Computed values

We ran HSE06 on the Mg₆TiO₈ (100) surface [Fm-3m] (O termination above Mg₄O₂, from the bulk band edges) and found that its valence band maximum below the vacuum level is 6.52 eV.